Calculated properties

monoclinic HgCd₄O₅ (mercury cadmium oxide) (Cm) | r2SCAN meta-GGA | magnetic moment per formula unit 0.00 μB
tetragonal MgZnSn₂Sb₄ (magnesium zinc tin antimonide) (I4̄2m) | r2SCAN+rVV10 | magnetic moment per formula unit 0.00 μB
monoclinic Sr₂YF₇ (strontium yttrium fluoride) (Cm) | r2SCAN meta-GGA | magnetic moment per formula unit 0.00 μB
hexagonal intermetallic BaYCd₄ (P6/mmm) | r2SCAN meta-GGA | magnetic moment per formula unit 0.00 μB
CuCdGaS3 (Cc) | HSE06+D3 | magnetic moment per formula unit 0.00 μB
MnNiGaSn (F-43m) | MS2 (remark: another spin order may be lower) | magnetic moment per formula unit 4.00 μB
orthorhombic ScMgGe (scandium magnesium germanide) (Pnma) | r2SCAN meta-GGA | magnetic moment per formula unit 0.43 μB
orthorhombic tricobalt boride (Pnma) | GGA-PBE | magnetic moment per formula unit 3.55 μB
hexagonal Hf₂CdN (hafnium cadmium nitride) (P6₃/mmc) | r2SCAN meta-GGA | magnetic moment per formula unit 0.00 μB
trigonal Sr₄Ru₂O₉ (strontium ruthenium oxide) (P321) | r2SCAN meta-GGA | magnetic moment per formula unit 0.00 μB
Ge3SiO8 (P3221) | r2SCAN0 | magnetic moment per formula unit 0.00 μB
trigonal LiTaN₂ (lithium tantalum nitride) (P3m1) | r2SCAN meta-GGA | magnetic moment per formula unit 0.00 μB
KAlH4 (Pnma) | r2SCAN meta-GGA | magnetic moment per formula unit 0.00 μB
O3-NaTiO₂ (R3̄m) | r2SCAN meta-GGA (remark: the magnetic order is undecided) | magnetic moment per formula unit 0.00 μB
orthorhombic As1 Au1 S1 (Pca2₁) | r2SCAN+D4 | magnetic moment per formula unit 0.00 μB
orthorhombic intermetallic FePtNi₆ (Pmm2) | revPBE (remark: another spin order may be lower) | magnetic moment per formula unit 6.98 μB